Computed values

According to r2SCAN with HSE06 band edges, a vacancy on the Tm sublattice in Tm6UO12 [R-3] has a zero phonon line (electron capture at charge -2) of 1.72 eV, a relaxation energy (electron capture at charge -2) of 1.03 eV, a mean phonon energy (electron capture at charge -2) of 43 meV, a lower bound on the Huang Rhys factor (electron capture at charge -2) of 23.9, a classical barrier to nonradiative capture (electron capture at charge -2) of 0.12 eV and an emission peak if radiative (electron capture at charge -2) of 0.69 eV.
At the r2SCAN+rVV10 with HSE06 band edges level, a F-on-Te substitution in SrCaTeSe [R3m] shows a zero phonon line (hole capture at charge 0) of 2.16 eV, a relaxation energy (hole capture at charge 0) of 0.70 eV, a mean phonon energy (hole capture at charge 0) of 22 meV, a lower bound on the Huang Rhys factor (hole capture at charge 0) of 32.4, a classical barrier to nonradiative capture (hole capture at charge 0) of 0.76 eV and an emission peak if radiative (hole capture at charge 0) of 1.46 eV.
At the r2SCAN+rVV10 with HSE06 band edges level, a vacancy on the Se sublattice in MgZnSe2 [Pna2_1] (Wyck. 4a, frac. coords. 0.09 0.13 0.38) shows a zero phonon line (electron capture at charge +1) of 1.82 eV, a relaxation energy (electron capture at charge +1) of 1.38 eV, a mean phonon energy (electron capture at charge +1) of 14 meV, a lower bound on the Huang Rhys factor (electron capture at charge +1) of 101.5 and a classical barrier to nonradiative capture (electron capture at charge +1) of 0.04 eV.
At the r2SCAN+rVV10 with HSE06 band edges level, a vacancy on the P sublattice in Ba5P2O2 [Ima2] (remark: further charges may be stable) shows a zero phonon line (hole capture at charge +1) of 0.95 eV, a relaxation energy (hole capture at charge +1) of 0.36 eV, a mean phonon energy (hole capture at charge +1) of 25 meV, a lower bound on the Huang Rhys factor (hole capture at charge +1) of 14.7, a classical barrier to nonradiative capture (hole capture at charge +1) of 0.24 eV and an emission peak if radiative (hole capture at charge +1) of 0.59 eV.
According to r2SCAN with HSE06 band edges, Ni on Zn's site in ZnV2O6 [Pbcn] has a zero phonon line (electron capture at charge +1) of 2.47 eV, a relaxation energy (electron capture at charge +1) of 0.57 eV, a mean phonon energy (electron capture at charge +1) of 83 meV, a lower bound on the Huang Rhys factor (electron capture at charge +1) of 6.9, a classical barrier to nonradiative capture (electron capture at charge +1) of 1.60 eV and an emission peak if radiative (electron capture at charge +1) of 1.91 eV.
According to r2SCAN with HSE06 band edges, a N-on-O substitution in La2O2Se [P-3m1] has a zero phonon line (electron capture at charge 0) of 2.56 eV, a relaxation energy (electron capture at charge 0) of 0.60 eV, a mean phonon energy (electron capture at charge 0) of 34 meV, a lower bound on the Huang Rhys factor (electron capture at charge 0) of 17.4, a classical barrier to nonradiative capture (electron capture at charge 0) of 1.62 eV and an emission peak if radiative (electron capture at charge 0) of 1.96 eV.
At the DD-RSH-CAM level, a N interstitial defect in 4H-SiC shows a zero phonon line (electron capture at charge +1) of 2.28 eV, a relaxation energy (electron capture at charge +1) of 0.46 eV, a mean phonon energy (electron capture at charge +1) of 113 meV, a lower bound on the Huang Rhys factor (electron capture at charge +1) of 4.1, a classical barrier to nonradiative capture (electron capture at charge +1) of 1.78 eV and an emission peak if radiative (electron capture at charge +1) of 1.82 eV.
At the r2SCAN with HSE06 band edges level, a vacancy on the O sublattice in tetragonal perovskite BaTiO3 (1b site (0.5, 0.5, 0.04)) (remark: further charges may be stable; By its imaginary polar vibration the perfect crystal would distort at 0 K, and these numbers are for the undistorted form) shows a zero phonon line (hole capture at charge +1) of 3.11 eV, a relaxation energy (hole capture at charge +1) of 0.63 eV, a mean phonon energy (hole capture at charge +1) of 81 meV, a lower bound on the Huang Rhys factor (hole capture at charge +1) of 7.8, a classical barrier to nonradiative capture (hole capture at charge +1) of 2.45 eV and an emission peak if radiative (hole capture at charge +1) of 2.48 eV.
At the r2SCAN with HSE06 band edges level, interstitial H in MgAl2TiO6 [R3] shows a zero phonon line (hole capture at charge -1) of 4.13 eV, a relaxation energy (hole capture at charge -1) of 2.09 eV, an emission peak if radiative (hole capture at charge -1) of 2.04 eV and an emission width at 300 K (hole capture at charge -1) of 1.12 eV.
At the r2SCAN with HSE06 band edges level, a vacancy on the S sublattice in BaRh2Ge4S6 [Pbca] (Wyckoff 8c, x = 0.0, y = 0.55, z = 0.0) shows a zero phonon line (hole capture at charge -2) of 1.17 eV, a relaxation energy (hole capture at charge -2) of 0.30 eV, a mean phonon energy (hole capture at charge -2) of 13 meV, a lower bound on the Huang Rhys factor (hole capture at charge -2) of 22.7, a classical barrier to nonradiative capture (hole capture at charge -2) of 0.63 eV and an emission peak if radiative (hole capture at charge -2) of 0.87 eV.
According to r2SCAN with HSE06 band edges, Co on Zr's site in CuInZrSe3 [Cmcm] (remark: further charges may be stable) has a zero phonon line (hole capture at charge -3) of 0.46 eV, a relaxation energy (hole capture at charge -3) of 0.32 eV, a mean phonon energy (hole capture at charge -3) of 10 meV, a lower bound on the Huang Rhys factor (hole capture at charge -3) of 32.9 and a classical barrier to nonradiative capture (hole capture at charge -3) of 0.01 eV.
According to r2SCAN with HSE06 band edges, a Br-on-Se substitution in FeSbSe [P2_1/c] has a zero phonon line (hole capture at charge 0) of 0.64 eV, a relaxation energy (hole capture at charge 0) of 0.12 eV, a mean phonon energy (hole capture at charge 0) of 30 meV, a lower bound on the Huang Rhys factor (hole capture at charge 0) of 4.2, a classical barrier to nonradiative capture (hole capture at charge 0) of 0.53 eV and an emission peak if radiative (hole capture at charge 0) of 0.51 eV.